Calculated properties

We ran r2SCAN+U+rVV10 on VRe2O9 (space group Cmc21, No. 36) and found that its hole mass (along a) is 41 m_e.
We ran r2SCAN on Ra2CaC6O6N6 (space group R-3, No. 148) and found that its hole mass (in the ab plane) is 5.6 m_e and its hole mass (along c) is 49 m_e.
We ran r2SCAN on LiSr2GeH (space group P21/m, No. 11) and found that its hole mass (along b) is 0.29 m_e, its hole mass (at 6° from c) is 2.9 m_e and its hole mass (at 6° from the normal to the bc plane) is 13 m_e.
We ran r2SCAN on LiCaNpN3 (space group P21/m, No. 11) and found that its hole mass (along b) is 7.8 m_e and its hole mass (along [101]) is 21 m_e.
When Ba2PoO5 (space group C2/c) is calculated with r2SCAN, the hole mass (at 3° from c) is 2.6 m_e, the hole mass (at 3° from the normal to the bc plane) is 7.1 m_e and the hole mass (along b) is 7.3 m_e.
When Ba3Bi(BO3)3 (space group R-3) is calculated with r2SCAN, the hole mass (in the ab plane) is 9.7 m_e and the hole mass (along c) is 7.3 m_e.
We ran r2SCAN on TaVCo2Sn2 (space group Pm, No. 6) and found that its hole mass (at 4° from a) is 1.4 m_e, its hole mass (along b) is 1.6 m_e and its hole mass (at 4° from the normal to the ab plane) is 1.7 m_e.
When Na2Se2 (sodium diselenide) (space group P-62m, No. 189) is calculated with r2SCAN+rVV10, the hole mass (in the ab plane) is 1.9 m_e and the hole mass (along c) is 0.62 m_e.
We ran r2SCAN+rVV10 on Cs2Hg2CrBr4 (space group I4/mmm) and found that its hole mass (in the ab plane) is 3.5 m_e and its hole mass (along c) is 1.2 m_e.
We ran r2SCAN on iridarsenite (iridium diarsenide) and found that its hole mass (at 29° from a) is 0.31 m_e, its hole mass (along b) is 0.36 m_e and its hole mass (at 29° from the normal to the ab plane) is 0.54 m_e.
When LiTlMgF6 (space group P42nm) is calculated with r2SCAN, the hole mass (in the ab plane) is 1.9 m_e.
We ran r2SCAN on NaLiGe4O9 (space group Pca21, No. 29) and found that its hole mass (along b) is 1.7 m_e, its hole mass (along c) is 3.3 m_e and its hole mass (along a) is 7.5 m_e.
We ran r2SCAN on MgSeF6 (space group P21/c, No. 14) and found that its hole mass (along b) is 5.9 m_e, its hole mass (at 5° from the normal to the ab plane) is 12 m_e and its hole mass (at 5° from a) is 34 m_e.
When Ag3GeP7 (space group P21/m, No. 11) is calculated with r2SCAN, the hole mass (along b) is 0.37 m_e, the hole mass (at 2° from [10−1]) is 0.74 m_e and the hole mass (along [101]) is 1.2 m_e.
We ran r2SCAN on weberite-type Pr3NbO7 and found that its hole mass (along b) is 1.1 m_e, its hole mass (along a) is 2.5 m_e and its hole mass (along c) is 5.3 m_e.
We ran r2SCAN+rVV10 on C6H3Ag2ClO4S (space group P21/c) and found that its hole mass (at 6° from [10−1]) is 5.3 m_e, its hole mass (at 20° from the normal to the ab plane) is 11 m_e and its hole mass (along b) is 18 m_e.